According to r²SCAN+rVV10, amorphous Sb27Se73 has a mass density (ρ) of 4.95 g/cm^3.
At the r²SCAN+rVV10 level, Pd₃₃Se₄ (Cmmm) shows a calculated density of 10.42 g/cm^3, a formation energy ΔEcp relative to the most competing phases of 53 meV atom⁻¹, a cohesive energy per atom of 4.30 eV/atom and a N(EF) of 1.16 per eV per atom.
According to r2SCAN meta-GGA, Ti₄Mn₃Fe (P4/mmm) has a calculated density of 6.32 g/cm^3.
According to r²SCAN+rVV10, glassy Hf₀.₆₇Sc₀.₂₈Al₀.₀₅O₀.₇₃₄N₀.₇₃₄ (remark: a learned potential made the glass) has a mass density (ρ) of 8.11 g/cm^3.
According to r²SCAN+U, dinickel orthosilicate (Ni₂SiO₄) (P6₃mc) has a calculated density of 5.12 g/cm^3 and a formation energy ΔEcp relative to the most competing phases of 25 meV atom⁻¹. Experiment gives Ni2SiO4 (olivine, Pnma) a density of 4.921 g/cm³ (from X-ray cell).
At the r²SCANh level, La₂₄Ga₇TiO₄₈ (Cm) shows a calculated density of 6.10 g/cm^3 and a formation energy ΔEcp relative to the most competing phases of 17 meV atom⁻¹.
At the r²SCAN+rVV10 level, glassy (HfO₂)₀.₆₉(SrO)₀.₃₁ (remark: a learned potential made the glass) shows a mass density (ρ) of 7.64 g/cm^3.
At the r²SCAN+rVV10 level, Rb₂PbO₂ (P1̄) shows a calculated density of 5.57 g/cm^3, a formation energy ΔEcp relative to the most competing phases of -13 meV atom⁻¹ and a cohesive energy per atom of 3.48 eV/atom.
According to a learned potential, amorphous Si57Sc23Y20 oxynitride with 29% N has a mass density (ρ) of 3.491 g/cm^3, a number density of atoms of 78.937 atoms/nm³ and a mean coordination number (CN) of cations of 4.925.
At the r2SCAN meta-GGA level, Sr₃RuSb₃ (P6₃/mcm) shows a calculated density of 5.20 g/cm^3, a formation energy ΔEcp relative to the most competing phases of 343 meV atom⁻¹, a cohesive energy per atom of 3.42 eV/atom and a N(EF) of 0.16 per eV per atom.
According to r²SCAN+rVV10, Sc2Zr3Te6 (P-31m) has a calculated density of 6.39 g/cm^3, a formation energy ΔEcp relative to the most competing phases of 79 meV atom⁻¹, a cohesive energy per atom of 4.93 eV/atom and a N(EF) of 0.59 per eV per atom.
According to r2SCAN meta-GGA, Mn4Nb2O9 (P-3c1) has a calculated density of 5.28 g/cm^3, a formation energy ΔEcp relative to the most competing phases of -16 meV atom⁻¹ and a cohesive energy per atom of 5.86 eV/atom. When it is measured, the density is 5.19 g/cm³ (298 K, X-ray density).
At the r2SCAN meta-GGA level, W₇Re₂B₄C₇ (P6̄m2) shows a calculated density of 14.80 g/cm^3, a formation energy ΔEcp relative to the most competing phases of 48 meV atom⁻¹, a cohesive energy per atom of 7.66 eV/atom and a N(EF) of 0.21 per eV per atom.
At the r2SCAN meta-GGA level, amorphous W55Mo40N5 (remark: a learned potential made the glass) shows a mass density (ρ) of 14.690 g/cm^3, a mean coordination number ⟨r⟩ of 12.505, a mean bond length ⟨d⟩ of 2.862 angstrom and an E_form of 0.349 eV/atom.
At the r2SCAN meta-GGA level, CuAl(SO₄)₂ (C2/m) shows a calculated density of 3.13 g/cm^3.
At the r2SCAN meta-GGA level, amorphous Co64Fe26B10 (remark: a learned potential made the glass; some cells are partly ordered) shows a mass density (ρ) of 8.28 g/cm^3.
At the r2SCAN meta-GGA level, LaNiCd (Cmcm) shows a calculated density of 7.65 g/cm^3, a formation energy ΔEcp relative to the most competing phases of 20 meV atom⁻¹, a cohesive energy per atom of 3.55 eV/atom and a N(EF) of 0.65 per eV per atom.
According to r2SCAN meta-GGA, melt-quenched amorphous Zr₆₃Ti₂₄Al₁₃ (remark: a learned potential made the glass) has a mass density (ρ) of 5.761 g/cm^3, a mean coordination number ⟨r⟩ of 12.192, a mean bond length ⟨d⟩ of 3.091 angstrom and an E_form of -0.008 eV/atom.
According to r2SCAN meta-GGA, WV₂C₂ (R3̄m) has a calculated density of 9.590 g/cm^3, an avg. NN distance rNN of 2.042 angstrom, a lattice parameter along the a axis of 2.989 angstrom, a length of lattice vector c of 20.80 angstrom and a mean bond length between the W site and its 6 nearest neighbours of 2.180 angstrom.
At the r²SCAN+rVV10 level, glassy (Ta₂O₅)₀.₂₆₆(HfO₂)₀.₃₅₁(ZrO₂)₀.₃₅₁(Al₂O₃)₀.₀₃₂ (remark: a learned potential made the glass) shows a mass density (ρ) of 7.58 g/cm^3.
According to r2SCAN meta-GGA, Zn2WO5 (C2/m) (no spin) has a calculated density of 5.89 g/cm^3 and a cohesive energy per atom of 5.08 eV/atom.
At the r²SCAN+U level, Ni₂InGaO₅ (Cmcm) shows a calculated density of 7.02 g/cm^3 and a formation energy ΔEcp relative to the most competing phases of 70 meV atom⁻¹.
At the r2SCAN meta-GGA level, PbAl₂O₅ (Cmcm) shows a calculated density of 6.11 g/cm^3, a formation energy ΔEcp relative to the most competing phases of 121 meV atom⁻¹ and a cohesive energy per atom of 5.33 eV/atom.
At the r²SCAN+U level, a statistically disordered mixed crystal of BaCo₀.₅Cr₀.₅P₂O₇ (P1̄) shows a calculated density of 4.20 g/cm^3 and a relative volume deviation from Vegard's law of 0.2 %.
According to optB86b-vdW, Ba₆O₅ (P4/mmm) has a calculated density of 5.89 g/cm^3, a formation energy ΔEcp relative to the most competing phases of 41 meV atom⁻¹ and a N(EF) of 0.34 per eV per atom.
At the r2SCAN meta-GGA level, CaOs₂B₂ (Fddd) shows a calculated density of 9.99 g/cm^3, a formation energy ΔEcp relative to the most competing phases of 50 meV atom⁻¹, a cohesive energy per atom of 6.44 eV/atom and a N(EF) of 0.53 per eV per atom.
According to r2SCAN meta-GGA, ZrTaGaC (P3̄m1) has a calculated density of 9.463 g/cm^3, an avg. NN distance rNN of 2.388 angstrom, a lattice parameter along the a axis of 3.222 angstrom, a length of lattice vector c of 13.81 angstrom and a mean bond length between the Zr site and its 3 nearest neighbours of 2.268 angstrom.
At the r2SCAN meta-GGA level, Ba₂Pb₂As₂O (I4/mmm) shows a calculated density of 6.917 g/cm^3, an avg. NN distance rNN of 2.793 angstrom, a lattice parameter along the a axis of 4.953 angstrom, a length of lattice vector c of 16.73 angstrom and a mean bond length between the Pb site and its 2 nearest neighbours of 2.476 angstrom.
According to HSE06 hybrid DFT, magnesium selenide (MgSe) (I4̄m2) has a calculated density of 3.251 g/cm^3, an avg. NN distance rNN of 2.578 angstrom and a mean Mg–neighbor distance (4 nearest neighbors) of 2.578 angstrom. As measured, MgSe (rock salt, Fm-3m) has a density of 4.21 g/cm³.
According to r²SCAN+U, Li₂Fe₃O₅ (Cmcm) has a calculated density of 4.66 g/cm^3 and a formation energy ΔEcp relative to the most competing phases of 26 meV atom⁻¹.
At the r2SCAN meta-GGA level, Ag2PbGeS4 (Ama2) shows a calculated density of 5.68 g/cm^3, a formation energy ΔEcp relative to the most competing phases of -1 meV atom⁻¹ and a cohesive energy per atom of 3.44 eV/atom.
At the r²SCAN+U+rVV10 level, Ga₂SnVO₄ (P1̄) shows a calculated density of 6.07 g/cm^3, a formation energy ΔEcp relative to the most competing phases of 67 meV atom⁻¹ and a N(EF) of 0.08 per eV per atom.